First-principles data

Mg3Ni3MnO8 [C2/m]
functional: r2SCAN+U
crystallographic density D_x: 4.93 g/cm^3
energy relative to the most stable decomposition products: 0 meV/atom